Simulation summary

* barium hexafluoroarsenate in P1, #1: r2SCAN+rVV10 B/G ratio 2.59, longitudinal speed of sound 2.70 km s⁻¹, S-wave velocity VS 1.36 km s⁻¹, average elastic wave velocity vm 1.53 km s⁻¹, Debye temperature TD 188 K, κph,min 0.52 W/(m K)
* Ca2Si5N8 in P21: r2SCAN B/G ratio 1.63, longitudinal speed of sound 9.23 km s⁻¹, S-wave velocity VS 5.37 km s⁻¹, average elastic wave velocity vm 5.95 km s⁻¹, Debye temperature TD 780 K, κph,min 2.2 W/(m K)